formula	symmetry	functional	conventional cell volume [Å³]	number of formula units Z	volume per atom [Å³]
Cu16Cd7NiSn8Te16S16	Fmm2	r2SCAN+rVV10	6341	4	24.77